DFT results

| Compound | Space group | Method | Result |
|---|---|---|---|
| hexagonal TiPtAl | P63/mmc, #194 | r²SCAN | cell volume (6 atoms) 91.92 Å³ |
| monoclinic MgHgZnTe3 | Pm, #6 | PBEsol | cell volume (12 atoms) 381.9 Å³; volume per atom 31.83 Å³ |
| rhombohedral ordered InP0.5As0.5 | R3m, #160 | GFN1-xTB (tight binding) | cell volume (hexagonal axes) 326.9 Å³; number of atoms in the cell 12 |
| A15 V3Ga | Pm-3n, #223 | SCAN | cell volume 110.5 Å³; number of atoms in the cell 8 |
| cubic NaBaHfBiO6 | F-43m, #216 | PBE | cell volume (Z = 4) 585.3 Å³ |
| tetragonal AgScPbO4 | I-4, #82 | r²SCAN | cell volume 260.9 Å³; number of formula units Z 2 |
| cubic CoAl | P213, #198 | OFR2 | cell volume (8 atoms) 93.34 Å³ |
| Y2Fe2Al | P4/mbm | r²SCAN | cell volume (Z = 2) 201.6 Å³; volume per atom 20.16 Å³ |
| tetragonal Zr3Pt4As4 | I-42m, #121 | HISS | cell volume (Z = 2) 448.5 Å³ |
| cubic Ti3Sb | Pm-3n, #223 | AM05 | cell volume (8 atoms) 136.7 Å³; volume per atom 17.08 Å³ |
| tetragonal FeIr4Al5 | P4/mmm, #123 | r²SCAN | cell volume 130.0 Å³; number of atoms in the cell 10 |
| trigonal SrBiOsO6 | P-31c, #163 | r²SCAN | cell volume (18 atoms) 275.0 Å³; volume per atom 15.28 Å³ |